r2SCAN and r2SCAN+rVV10 gives Sn2S3 in P21/m an electronic permittivity of 10.2, an ionic permittivity of 18.8, a refractive index of 3.19, a birefringence of 0.345, a reflectance below the gap of 0.273 and an electronic polarisability of 21.8 Å³ per formula unit.
r2SCAN gives Ba2AuIn4Ga3 in P-4m2 an absorption of a small sphere in water (400 to 700 nm) of 14 μm²/μm³ and an absorption of a small sphere in water (700 to 1350 nm) of 5.6 μm²/μm³.
HSE06 predicts that low-temperature argyrodite Ag9GaSe6 has a calculated least direct gap of 0.66 eV.
r2SCAN+U shifted to the HSE06 gap gives CsRb2V3F12 in P-1 an onset of direct absorption at 1 per μm of 3.34 eV, a calculated onset above band gap of 0.01 eV, an onset of direct absorption at 10 per μm of 6.82 eV, a direct absorption at 589 nm of 0.00 per μm and an efficiency of an ideal solar cell 0.5 μm thick by direct absorption of 1.5 %.
r2SCAN predicts that Ag3IrCl6F2 in C2/m has a net spin moment (with spin-orbit coupling) of 1.46 μB per formula unit.
PBEsol predicts that SrTiPt2Al in I-4m2 has a density of states within about 0.2 eV of the Fermi level of 1.040 states/eV per atom, a shear modulus (Hill average) of 30.07 GPa, a Young's modulus (Hill average) of 82.67 GPa, an elastic constant C11 of 127.9 GPa, an elastic constant C12 of 97.25 GPa and an elastic constant C13 of 94.49 GPa.
HSE06 gives a hydrogen interstitial defect in zincblende CdTe a metastable transition level above valence band (0/-1) of 0.88 eV and a metastable transition level below conduction band (0/-1) of 0.63 eV.
PBEsol gives MgLa2SiO6 in I4/m ((001) biaxial strain, ε = +1.2%) an energy relative to the unstrained cell of 3.338 meV/atom and a mean in-plane stress, positive in tension of 3.983 GPa.